Simulation summary

Calculations on VCu3Se2S2 (Cmm2, No. 35) with r2SCAN (remark: signs depend on the cell's orientation) yield a piezoelectric matrix element d15 (strain-charge form) of 4.9 pC/N, a piezoelectric matrix element d24 (strain-charge form) of -6.6 pC/N, a piezoelectric matrix element d31 (strain-charge form) of 1.9 pC/N, a piezoelectric matrix element d32 (strain-charge form) of -2.7 pC/N and a piezoelectric matrix element d33 (strain-charge form) of 0.4 pC/N. Calculations on bismuth iron niobium oxide (Bi6FeNb3O18) (P1, No. 1) with r2SCAN+U and HSE06 (remark: signs depend on the cell's orientation) yield a piezoelectric matrix element d31 (strain-charge form) of -0.5 pC/N, a piezoelectric matrix element d32 (strain-charge form) of -0.4 pC/N, a piezoelectric matrix element d33 (strain-charge form) of 12.4 pC/N, a piezoelectric matrix element d34 (strain-charge form) of -0.2 pC/N, a piezoelectric matrix element d35 (strain-charge form) of 2.3 pC/N and a piezoelectric matrix element d36 (strain-charge form) of -4.0 pC/N. With r2SCAN+rVV10 and r2SCAN, we obtain for GaPSe3S (P1) (remark: signs depend on the cell's orientation) a piezoelectric matrix element d11 (strain-charge form) of -1.8 pC/N, a piezoelectric matrix element d12 (strain-charge form) of -2.1 pC/N, a piezoelectric matrix element d13 (strain-charge form) of 1.8 pC/N, a piezoelectric matrix element d14 (strain-charge form) of -1.6 pC/N, a piezoelectric matrix element d15 (strain-charge form) of 2.1 pC/N and a piezoelectric matrix element d16 (strain-charge form) of -1.2 pC/N. Calculations on ZrAlSbO6 (P42nm, No. 102) with r2SCAN (remark: signs depend on the cell's orientation) yield a piezoelectric matrix element d15 (strain-charge form) of -3.8 pC/N, a piezoelectric matrix element d31 (strain-charge form) of -0.7 pC/N and a piezoelectric matrix element d33 (strain-charge form) of 0.7 pC/N. With r2SCAN+rVV10 and r2SCAN, we obtain for Sn2Se3S (Pm, No. 6) (remark: signs depend on the cell's orientation) a piezoelectric matrix element d31 (strain-charge form) of -0.1 pC/N, a piezoelectric matrix element d32 (strain-charge form) of -0.9 pC/N, a piezoelectric matrix element d33 (strain-charge form) of 0.8 pC/N and a piezoelectric matrix element d35 (strain-charge form) of -2.7 pC/N. With r2SCAN, we obtain for InB5O10H2 (C2, No. 5) (remark: signs depend on the cell's orientation) a piezoelectric matrix element d14 (strain-charge form) of -0.3 pC/N, a piezoelectric matrix element d16 (strain-charge form) of -1.4 pC/N, a piezoelectric matrix element d21 (strain-charge form) of -0.7 pC/N, a piezoelectric matrix element d22 (strain-charge form) of -2.8 pC/N, a piezoelectric matrix element d23 (strain-charge form) of 0.2 pC/N and a piezoelectric matrix element d25 (strain-charge form) of -2.0 pC/N. With r2SCAN, we obtain for NbCaO2N (Pmc21, No. 26) (remark: signs depend on the cell's orientation) a piezoelectric matrix element d15 (strain-charge form) of 18.1 pC/N, a piezoelectric matrix element d24 (strain-charge form) of 47.7 pC/N, a piezoelectric matrix element d31 (strain-charge form) of -4.4 pC/N, a piezoelectric matrix element d32 (strain-charge form) of 10.4 pC/N and a piezoelectric matrix element d33 (strain-charge form) of 13.5 pC/N. With r2SCAN+rVV10 and PBEsol+U, we obtain for zinc manganese telluride (Zn4MnTe5) (Cm, No. 8) (remark: signs depend on the cell's orientation) a piezoelectric matrix element d31 (strain-charge form) of -0.4 pC/N, a piezoelectric matrix element d32 (strain-charge form) of 1.0 pC/N, a piezoelectric matrix element d33 (strain-charge form) of -0.5 pC/N and a piezoelectric matrix element d35 (strain-charge form) of 0.7 pC/N.